Computed values

[HSE06] monoclinic CoLiKCl₄ [P2₁/m]: maximum absolute site-projected moment within Co spheres = 2.59 Bohr magnetons
[HSE06] monoclinic Ni₂BaF₈ [C2]: maximum absolute site-projected moment within Ni spheres = 0.90 Bohr magnetons
[HSE06] rhombohedral U₃BiTl₂O₁₂ [R3̄m]: maximum absolute site-projected moment within Bi spheres = 0.12 Bohr magnetons
[HSE06] triclinic C₁₀H₈CuN₂O₆PV [P1̄]: maximum absolute site-projected moment within Cu spheres = 0.75 Bohr magnetons
[HSE06] Co2Ti3Nb(PO4)6 [R3]: maximum absolute site-projected moment within Co spheres = 2.63 Bohr magnetons, maximum absolute site-projected moment within Ti spheres = 0.67 Bohr magnetons, maximum absolute site-projected moment within Nb spheres = 0.23 Bohr magnetons
[HSE06] Cs2UI5Br [Cm]: maximum absolute site-projected moment within U spheres = 1.95 Bohr magnetons
[HSE06] orthorhombic MoRb₂F₇ [Pmn2₁]: maximum absolute site-projected moment within Mo spheres = 0.56 Bohr magnetons
[HSE06] monoclinic ordered TiI₁.₅Cl₁.₅ [Pm]: maximum absolute site-projected moment within Ti spheres = 0.76 Bohr magnetons
[HSE06] cubic CrInCs₂F₆ [Fm3̄m]: maximum absolute site-projected moment within Cr spheres = 2.45 Bohr magnetons
[HSE06] rhombohedral WNb₃Te₇Se [R3m]: maximum absolute site-projected moment within Nb spheres = 0.67 Bohr magnetons
[HSE06] monoclinic Mo₂CaO₄ [Cm]: maximum absolute site-projected moment within Mo spheres = 1.69 Bohr magnetons
[HSE06] tetragonal NbRb₂I₅Cl [I4mm]: maximum absolute site-projected moment within Nb spheres = 0.62 Bohr magnetons